Computed values

compound & space group & case & functional & remark & result \\
\hline
HfZrO4 & Pc & Mg on Hf's site next to Sr on Hf's site, an ordered alloy & hybrid DFT (HSE06) & the host may rearrange around Mg_Hf–Sr_Hf(+2); the host may rearrange around Mg_Hf(+1); a lower state of Mg_Hf(+1) may be missing; the host may rearrange around Sr_Hf(+2) & binding energy of the complex for Fermi level at the host's own trapped hole's level (positive if bound) 0.88 eV \\
Ti2HgBr4 & C2/m & - & DFT (LDA) & - & ΔEf -1.3 eV per atom \\
Tl4Si5O12 & C2/c, No. 15 & - & DFT (r2SCAN) & - & ΔEf -2.4 eV per atom \\
CuScSnSe3 & C2/m, No. 12 & - & DFT (r2SCAN) & - & size of the Sc NMR quadrupolar coupling CQ 5.50 MHz; max. NQR freq. (Sc) 1.15 MHz; zz component of the Sn electric-field-gradient tensor in its principal axis system 6.50 ×10²¹ V/m²; electric field gradient asymmetry η at the tin nucleus 0.38 \\